Computed values

optB88-vdW run on body-centered cubic rubidium finished: density of states within about 0.2 eV of the Fermi level = 0.792 states/eV per atom, mean Fermi velocity = 7.676 10⁵ m/s, Drude plasma energy (mean over directions) = 4.278 eV, resistivity times mean free path, ρλ (mean over directions) = 21.64 10⁻¹⁶ Ω m² [observed: plasma energy 3.65 eV (from optical plasma edge, core polarisation neglected)]